First-principles data

With r²SCAN, we obtain for MoSi2-type FeAl2 [I4/mmm] a volume-normalized absorption cross section of a small nanosphere in water (400–700 nm) of 6.7 μm²/μm³ and a volume-normalized absorption cross section of a small nanosphere in water (700–1350 nm) of 1.5 μm²/μm³.

Calculations on intermetallic YMg5In6 [Immm, orthorhombic] with r²SCAN yield a volume-normalized absorption cross section of a small nanosphere in water (400–700 nm) of 11 μm²/μm³ and a volume-normalized absorption cross section of a small nanosphere in water (700–1350 nm) of 2.6 μm²/μm³.

Calculations on the lanthanum rhodium indium arsenide La2Rh3InAs4 [P-4m2, tetragonal] with r²SCAN yield a volume-normalized absorption cross section of a small nanosphere in water (400–700 nm) of 15 μm²/μm³ and a volume-normalized absorption cross section of a small nanosphere in water (700–1350 nm) of 6.7 μm²/μm³.

With r2SCAN+rVV10, we obtain for the barium platinum iodide Ba4Pt2I [R-3m, rhombohedral] a volume-normalized absorption cross section of a small nanosphere in water (400–700 nm) of 20 μm²/μm³ and a volume-normalized absorption cross section of a small nanosphere in water (700–1350 nm) of 13 μm²/μm³.

Calculations on intermetallic Sc4NiCu2Ag [R-3m, rhombohedral] with r²SCAN yield a volume-normalized absorption cross section of a small nanosphere in water (400–700 nm) of 25 μm²/μm³ and a volume-normalized absorption cross section of a small nanosphere in water (700–1350 nm) of 9.6 μm²/μm³.

Calculations on TaRu3Al2 [P4/mmm] with r²SCAN yield a volume-normalized absorption cross section of a small nanosphere in water (400–700 nm) of 8.6 μm²/μm³ and a volume-normalized absorption cross section of a small nanosphere in water (700–1350 nm) of 6.9 μm²/μm³.

With r²SCAN, we obtain for intermetallic Y3Pd5Ag [P63/mcm, hexagonal] a volume-normalized absorption cross section of a small nanosphere in water (400–700 nm) of 22 μm²/μm³ and a volume-normalized absorption cross section of a small nanosphere in water (700–1350 nm) of 7.3 μm²/μm³.

With r²SCAN, we obtain for the titanium platinum antimonide TiPt6Sb [P4/mmm, tetragonal] a volume-normalized absorption cross section of a small nanosphere in water (400–700 nm) of 8.1 μm²/μm³ and a volume-normalized absorption cross section of a small nanosphere in water (700–1350 nm) of 2.9 μm²/μm³.